Simulation summary

InGa2CrS6 in C2/c, no. 15 by r2SCAN meta-GGA -> bulk modulus B_0 77 GPa
BaNi3Ge2 in C2/m, no. 12 by r2SCAN meta-GGA -> zz component of the Ba electric-field-gradient tensor in its principal axis system -10.9 ×10²¹ V/m², asymmetry parameter of the electric field gradient at Ba 0.38, size of the Ba NMR quadrupolar coupling C_Q 62.0 MHz, highest-frequency Ba NQR line 31.7 MHz
CaMg3SiN4 in I41/a, no. 88, substitutional Al impurity at the Si site, growth conditions giving the lowest defect formation energy by r2SCAN with HSE06 band edges (remark: further charges may be stable) -> formation energy ΔE_f with the Fermi level at the center of the bandgap 0.42 eV
GeSi7C7Sn in P3m1, no. 156, substitutional Al impurity at the Si site (site 4 of 7), substitution level 1/21 by DFT (PBEsol) -> mean density of states in a window of roughly ±0.4 eV centred on E_F 0.124 states/eV per atom
PdTeSe in P3m1, no. 156 by r2SCAN+rVV10 -> shear modulus μ 24.8 GPa, Young's modulus 66.2 GPa, transverse contraction ratio 0.34, theoretical density 7.88 g/cm3, bulk modulus −V(∂P/∂V) 64.5 GPa, universal anisotropy index (5G_V/G_R + K_V/K_R − 6) 1.2
Ba2Be2TiO6 in R-3m by r2SCAN meta-GGA -> shear modulus μ 39.1 GPa, Young's modulus 106 GPa
Mg2Cd2HgSeTe4 in Cm, no. 8, -1% biaxial strain parallel to (010) by PET-MAD-S 1.6+D3(BJ) (machine-learned potential) -> strain energy E_s 1.216 meV atom⁻¹, half-trace of the in-plane stress tensor (compression negative) -0.601 GPa
ZrPtPb in F-43m, no. 216 by r2SCAN meta-GGA -> bulk modulus B_0 134 GPa
W3MoS8 in P-6m2, no. 187 by r2SCAN meta-GGA (remark: signs depend on the cell's orientation) -> second-harmonic generation coefficient d22 5.02 pm/V
Mg2HfPd3 in Cmmm, no. 65 by r2SCAN meta-GGA -> real relative permittivity (n² − k²) at 633 nm -8.0, ε_2 at 633 nm 17
TiP2O6F2 in P-3, at 0.5 GPa by CAM-B3LYP -> calculated direct band gap 7.830 eV
Zn2VO4(OH) in Pnma, no. 62 by r2SCAN meta-GGA -> volume 10.8 A^3/atom